Simulation summary

When Au2InGaSe4 (space group #82) is calculated with r2SCAN+rVV10, the interband contribution to ε_2 at 3 eV is 6.9 and the interband contribution to ε_2 at 5 eV is 7.0.
When TbHoSi2O7 (space group C2) is calculated with r2SCAN shifted to the HSE06 gap (remark: 4f levels left out), the direct optical absorption onset E_onset at 1 μm⁻¹ is 7.23 eV, the computed E_onset − E_g is 0.71 eV, the direct optical absorption onset E_onset at 10 μm⁻¹ is 7.71 eV, the direct optical absorption coefficient α at λ = 589 nm is 0.00 per μm and the ideal solar cell efficiency η (thickness L = 0.5 μm, direct absorption) is 0.0 %.
When PaPt5 (space group #216) is calculated with r2SCAN, the one-dimensional rms displacement of Pa atoms at 0 K is 0.030 Å and the one-dimensional rms displacement of Pt atoms at 0 K is 0.034 Å.
When La3In5S12 (space group #230) is calculated with r2SCAN+rVV10 shifted to the HSE06 gap, the long-wavelength index of refraction is 2.48, the electronic part of the relative permittivity (ε_el) is 6.13, the RI at 589 nm is 2.65, the direct optical absorption onset E_onset at 1 μm⁻¹ is 2.64 eV, the computed E_onset − E_g is 0.13 eV and the direct optical absorption onset E_onset at 10 μm⁻¹ is 3.36 eV.